Computed values

orthorhombic GaCoSr2O5 (Pbam)
functional: r²SCAN+U
conventional cell volume (Z = 4): 451.1 Å³

KTi12Sn2Bi4Sb8 (P6/mmm)
functional: r²SCAN+rVV10
cell volume: 649.9 Å³
number of atoms in the cell: 27

hexagonal Al2Ta3Ti5B8C2 (P6_3/mmc)
functional: r²SCAN
unit cell volume (40 atoms): 432.0 Å³

Cu2UF6 (P321)
functional: HSE
cell volume: 116.9 Å³
number of atoms in the cell: 9
volume per atom: 12.99 Å³

orthorhombic Al2Cs2Si3S10 (Fdd2)
functional: r²SCAN+rVV10
cell volume V: 3615 Å³
number of formula units Z: 8
volume per atom: 26.58 Å³

triclinic Hg5O3BrF (P-1)
functional: r²SCAN+rVV10
cell volume (20 atoms): 383.4 Å³

monoclinic C4H9PO4Se (Pc)
functional: r²SCAN+D3(BJ)
unit cell volume: 419.8 Å³
number of atoms in the cell: 38

cubic Co3Ir (Pm-3m)
functional: LDA
remark: doubtful
cell volume V: 43.52 Å³
number of atoms in the cell: 4
volume per atom: 10.88 Å³